Calculated properties

r²SCAN+rVV10 shifted to the HSE06 gap predicts that Rb3CeAc2Te6 [C2/m] has a calculated energy difference ΔE (absorption onset minus band gap) of 1.31 eV, a photon energy at which the direct absorption coefficient reaches 10 μm⁻¹ of 4.23 eV, an α at 589 nm (direct transitions only) of 0.00 per μm and an ideal solar conversion efficiency of a 0.5 micron thick PV cell without phonon-assisted absorption of 1.1 %.
LDA (VWN) predicts that MgCdInBi [Pmmm] has a N(E) within ~0.4 eV of E_F of 0.410 states/eV per atom.
r²SCAN with spin–orbit coupling gives CuAu-ordered CuInS2 a valence-band spin-orbit splitting Δ_SO of 0.059 eV, a spin splitting ΔE_VB of 0.00 meV, a conduction-band spin splitting of 1 meV and a conduction-band spin-splitting coefficient α of 0.25 eV Å.
r2SCAN gives YScGa4 [Immm] an imaginary dielectric function ε_2 (interband only) at 0.5 eV of 14, an imaginary dielectric function ε_2 (interband only) at 0.75 eV of 10, an imaginary dielectric function ε_2 (interband only) at 1 eV of 9.8, an imaginary dielectric function ε_2 (interband only) at 1.25 eV of 12, an imaginary dielectric function ε_2 (interband only) at 1.5 eV of 20 and an imaginary dielectric function ε_2 (interband only) at 2 eV of 17.
r2SCAN gives YbZnIn [P6_3/mmc] an abs. cross section per particle volume (small sphere in water, 400–700 nm) of 24 μm²/μm³ and an abs. cross section per particle volume (small sphere in water, 700–1350 nm) of 4.7 μm²/μm³.
r2SCAN predicts that Ca2Ni3CuSi2 [P3m1] has a second-order elastic constant C11 of 219 GPa, a second-order elastic constant C12 of 76.3 GPa, a second-order elastic constant C13 of 27.5 GPa, a second-order elastic constant C33 of 124 GPa, a second-order elastic constant C44 of 22.4 GPa and a second-order elastic constant C14 of -0.2 GPa.
HSE06 gives LuInS2 [P6_3/mmc] a calculated lowest direct bandgap of 2.343 eV and a harmonic mean of the directional hole effective masses of 0.294 m0.
r2SCAN gives La5Co2Zn2 [Cmce] an imaginary dielectric function ε_2 (interband only) at 3 eV of 12 and an imaginary dielectric function ε_2 (interband only) at 5 eV of 5.6.
r²SCAN+rVV10 predicts that C10H7F2MnO2 [P-1] has an electron occupation of the 3d subshell per manganese atom of 5.8, a DOS-weighted average of E − E_VBM over occupied Mn 3d states of -1.63 eV, an electron occupation of the 1s subshell per hydrogen atom of 0.7, a DOS-weighted average of E − E_VBM over occupied H 1s states of -6.61 eV, an electron occupation of the 2p subshell per carbon atom of 2.6 and a DOS-weighted average of E − E_VBM over occupied C 2p states of -5.20 eV.
r²SCAN+rVV10 predicts that hexagonal BN (temperature: 600 K) has a cubic force at classical thermal amplitudes (% of harmonic) of 13, a four-phonon share of heat-carrying phonon scattering in per cent of 15 and a 100 × κ_C/(κ_P + κ_C) of 0.00.
r2SCAN gives AuBe5-type UNi5 (under biaxial strain of +2% in the (001) plane) a wavenumber of the lowest-lying optical phonon at the Brillouin zone centre (negative if imaginary) of 85.39 cm⁻¹.
r2SCAN gives Sc2Hf3Zr [C2/c] a resistivity–mean free path product along the worst axis of 20.1 ×10⁻¹⁶ Ω m².
r2SCAN gives TiRh4Zn2Al [P4/mmm] a ħω_ph at 50% of cumulative ρ(77 K) of 17 meV.
r²SCAN+rVV10 with HSE06 band edges predicts that the point defect Si_{Al} in AlPS4 [P-42c] has an emission linewidth at 300 K for hole capture by the 0 charge state of 0.60 eV.
r2SCAN gives the (21-30) facet of MgZn7O8 [P3m1] (terminated by MgZnO2 over Zn2O2, from the bulk band edges) a surface electron affinity χ of 4.44 eV.
HSE06 predicts that the F_{O}–V_{Zr} center in m-ZrO2 (remark: F_O–v_Zr can rearrange into a lower defect) has a magnetic moment (q = -3) of 0 μB.
r²SCAN with spin–orbit coupling predicts that Ti2CoAl3 [P6_3/mmc] has an orbital moment μ_L of Ti for spins parallel to the c axis of -0.003 μB, an orbital moment μ_L of Co for spins parallel to the c axis of 0.043 μB, a Ti orbital moment for magnetization along the a axis of -0.007 μB and a Co orbital moment for magnetization along the a axis of 0.038 μB.
r2SCAN gives MnV4S8 [C2/m] an electron occupation of the 3d subshell per manganese atom of 5.3, a DOS-weighted average of E − E_VBM over occupied Mn 3d states of -3.09 eV, an electron occupation of the 3d subshell per vanadium atom of 3.7, a DOS-weighted average of E − E_VBM over occupied V 3d states of -2.47 eV, an electron occupation of the 3p subshell per sulfur atom of 4.6 and a DOS-weighted average of E − E_VBM over occupied S 3p states of -3.43 eV.
r2SCAN gives Sc2CoGe2 [C2/m] a shear modulus of 68.6 GPa, a modulus of elasticity of 171 GPa, a negative ratio of transverse to axial strain of 0.24, a theoretical density of 5.75 g/cc, a bulk modulus B of 111 GPa and a universal anisotropy index A^U of 0.07.
r2SCAN gives PuMgNi2As2 [P-3m1] a calculated E_g^SOC of 0.00 eV.
r2SCAN predicts that La4Pd3Cu [Pmm2] has an electron occupation of the 3d subshell per copper atom of 9.7 and a centroid of the occupied Cu 3d PDOS (E_F = 0) of -3.21 eV.
HSE06 gives Bi3ScO6 [P21/c] a high-frequency dielectric constant of 5.84, an index of refraction (n) of 2.42, a Δn of 0.039, an optical reflectivity at photon energies below E_g of 0.172 and an electronic polarizability of 21.6 Å³ per formula unit.
r²SCAN+rVV10 predicts that K3YAc2Se6 [C2/m] has a cell volume per atom of 32.2 A^3/atom.
r²SCAN+rVV10 with HSE06 band edges predicts that the point defect Sn_{S} in 2H-SnS2 (in the growth limit that most favours this defect) (remark: further charges may be stable) has an E_form at the VBM (q = -2) of 6.56 eV.
DD-RSH-CAM predicts that Ca2MgO3 [P-3m1] has a calculated E_g of 7.59 eV.
r2SCAN gives Ni3Pt2Cu2 [C2/m] an absolute local spin moment on Ni including SOC of 0.70 μB, an absolute local spin moment on Pt including SOC of 0.23 μB and a total spin moment M_spin with spin–orbit coupling (SOC) of 2.39 μB per formula unit.
r²SCAN+rVV10 shifted to the HSE06 gap gives CaInP [Pnma] a RI (long-wavelength limit) of 3.95, a high-frequency dielectric constant of 15.6, a n at 589 nm of 4.59, a long-wavelength refractive-index anisotropy of 0.982, a birefringence at a wavelength of 589 nm of 0.940 and a photon energy at which the direct absorption coefficient reaches 1 μm⁻¹ of 0.53 eV.
r2SCAN predicts that Sr2YPd4Sn3 [P-4m2] has an electron occupation of the 5p subshell per tin atom of 3.1 and a centroid of the occupied Sn 5p PDOS (E_F = 0) of -2.57 eV.
r2SCAN gives K5Na3Ta3Nb5O24 [P1] a compression modulus of 152 GPa.
r2SCAN gives FePd14Au [Amm2] a density of states at the Fermi level with spin-orbit coupling of 1.06 per eV per atom.
r2SCAN gives Y2MgIn9 [P4/mmm] a resistivity–mean free path product along the worst axis of 13.1 ×10⁻¹⁶ Ω m².
r2SCAN predicts that Sc2MgCo2 [P4/m] has an average net Bader charge per Sc atom of 1.40 e, an average net Bader charge per Mg atom of 1.28 e and an average net Bader charge per Co atom of -2.04 e.